DFT results

Experiment gives TbFeSi (PbFCl type, P4/nmm) a saturation moment per atom of 1.37 μB. DFT-r2SCAN predicts that tetragonal terbium iron silicide TbFeSi (I41md) (remark: 4f moments left out) has a maximum local moment m_max of 2.51 Bohr magnetons, a saturation magnetization of 0.00 T, a magnitude of the spin polarisation P at the Fermi energy of 0.00 % and an energy gain of the FM state over the most stable alternative spin configuration of -81 meV per magnetic atom. DFT-r2SCAN gives tetragonal manganese titanium niobium nitride Mn2Ti7Nb2N9 (I4/mmm) a maximum local moment m_max of 2.58 Bohr magnetons, a saturation magnetization of 0.00 T, a magnitude of the spin polarisation P at the Fermi energy of 0.00 % and an energy gain of the FM state over the most stable alternative spin configuration of -122 meV per magnetic atom. DFT-r2SCAN gives monoclinic copper zirconium oxide Cu3ZrO4 (P21/c) a maximum local moment m_max of 0.54 Bohr magnetons, a saturation magnetization of 0.00 T, a magnitude of the spin polarisation P at the Fermi energy of 0.00 % and an energy gain of the FM state over the most stable alternative spin configuration of -31 meV per magnetic atom. r2SCAN+U predicts that tetragonal magnesium vanadium oxide Mg4VO5 (I4/mmm) has a maximum local moment m_max of 2.17 Bohr magnetons, a saturation magnetization of 0.00 T and an energy gain of the FM state over the most stable alternative spin configuration of -208 meV per magnetic atom.